At the r2SCAN level, Fe4 Ni1 Pt4 (I4/mmm, no. 139) shows a real part of the dielectric constant at a wavelength of 633 nm of -2.7 and an imaginary part of the dielectric function at 633 nm of 27.

At the HSEsol level, Ag1 Au1 Sn2 (P4/mmm, no. 123) (in the unit cell of AgInSn2) shows a lowest zone-center optical phonon frequency (negative if imaginary) of -27.02 cm-1.

At the HSE06+D3 level, SrPtCl6 (R-3m) (remark: doubtful: it relaxed to a cell whose proportions differ from the given one's by over 8%) shows a calculated E_gap of 3.12 eV.

According to r2SCAN+U, Cu3 Mn1 O6 (Cmmm, no. 65) has a shear elastic modulus of 63.6 GPa, an E of 171 GPa, a Poisson ratio (ν) of 0.35, a density of 5.74 g/cc, a K of 181 GPa and a universal anisotropy index (5G_V/G_R + K_V/K_R − 6) of 1.0.

At the r2SCAN+rVV10 level, Ba4 Br2 Pd1 S1 (P2/m, no. 10) shows a calculated E_gap of 0.00 eV.

At the r2SCAN+rVV10 shifted to the HSE06 gap level, C14H28Cu2O20 (P-1, no. 2) shows a refractive index n (λ → ∞) of 1.69, an electronic dielectric constant of 2.85, an index of refraction n for 589 nm light of 1.72, a long-wavelength birefringence of 0.208, a birefringence at a wavelength of 589 nm of 0.236 and an Abbe number of 27.

At the r2SCAN+rVV10 level, Ag1 Ni3 Sb1 Sn2 (Cm, no. 8) shows an electronic density of states near the Fermi level (within about 0.2 eV) of 0.418 states/eV per atom.

According to SevenNet-l3i5 (machine-learned potential), VZrCN (R-3m) has a lowest zone-center optical phonon frequency (negative if imaginary) of 95.28 cm-1.